With HSE06+D3(BJ), we obtain for Al₂Ti₄O₁₁ [P-1] a unit cell volume (Z = 1) of 223.2 Å³.

With DFT (r2SCAN), we obtain for Pd₅ZnSe [P4/mmm] a unit cell volume of 109.5 Å³, a number of atoms in the cell of 7 and a volume per atom of 15.64 Å³.

Calculations on Sc₂AgGa₃ [Pmm2] with DFT (r2SCAN) yield a unit cell volume of 108.0 Å³ and a number of atoms in the cell of 6.

Calculations on Mg₂MoO₅ [C2] with DFT (r2SCAN) yield a unit cell volume of 190.7 Å³ and a number of atoms in the cell of 16.

With MACE-MPA-0 (machine-learned potential), we obtain for Mg₂Zn [P-62m] a unit cell volume (Z = 2) of 119.3 Å³.

With DFT (r2SCAN), we obtain for SrPt3C [P4mm] a unit cell volume (5 atoms) of 81.37 Å³.

With SevenNet-l3i5 (machine-learned potential), we obtain for wurtzite CdS [P63mc] a unit cell volume (Z = 2) of 104.9 Å³ and a volume per atom of 26.23 Å³.

With r²SCAN-L, we obtain for Mg₅SSe₄ [Immm] a unit cell volume of 392.2 Å³ and a number of formula units Z of 2.

Calculations on zinc-blende GaAs [F-43m] with PET-OMAD-S+D3(BJ) (machine-learned potential) yield a unit cell volume (8 atoms) of 176.0 Å³.

With DFT (r2SCAN), we obtain for LuNi₂Si₃ [I4/mmm] a unit cell volume of 349.3 Å³ and a number of atoms in the cell of 24.

With SevenNet-l3i5 (machine-learned potential), we obtain for Mg6CoNiAu4 [I4/mmm] a unit cell volume (Z = 2) of 404.5 Å³.

Calculations on Be₃GaAsTe₃ [P3m1] with r²SCAN+rVV10 yield a unit cell volume (8 atoms) of 179.8 Å³ and a volume per atom of 22.47 Å³.